{"compound": "(10-13) DyPt2In surface", "space_group": "P63/mmc", "method": "DFT (PBEsol)", "E_surf [J m-2]": 1.35}
{"compound": "(110) antimony surface", "space_group": "Pm-3m", "system": "top layer a half-occupied layer of Sb, then Sb", "method": "r2SCAN+rVV10", "E_surf [J m-2]": 0.58}
{"compound": "(130) molybdenum(V) oxide surface", "space_group": "I-4", "method": "r2SCAN meta-GGA", "E_surf [J m-2]": 0.79}
{"compound": "(31-1) Ca2Ti3O8 surface", "space_group": "C2/m", "method": "r2SCAN+U", "E_surf [J m-2]": 0.77}